Computed values

1. GaAl$_3$As$_4$ [P$\bar{4}$3m], p-type transport: PBEsol on HSE06 bands + spin-orbit coupling all-valley density-of-states mass m$_{DOS}$ at 300 K 0.85 m₀, 300 K effective density of states of the band 2.0 ×10¹⁹ per cm³, modeled Seebeck coefficient at a carrier concentration of 1 × 10¹⁸ cm⁻³ and 300 K 420 uV/K, modelled peak thermoelectric power factor at 300 K 19 μW/(cm K²), ion-clamped dielectric constant 8.80, low-frequency dielectric constant ε(0) 10.8